rVV10 run on TaNb3Se8 (tantalum niobium selenide) [#164] finished: volume of the conventional unit cell = 273.6 Å³, number of formula units Z = 1
PET-OMat-S (machine-learned potential) run on ZnCo [Pm-3m] finished: conventional cell volume = 23.89 Å³, number of atoms in the cell = 2
r2SCAN run on Ba4ZnIn intermetallic [#123] finished: cell volume (Z = 1) = 277.1 Å³
r2SCAN+U run on CaFeO2 (calcium iron oxide) [#113] finished: volume of the conventional unit cell (8 atoms) = 102.5 Å³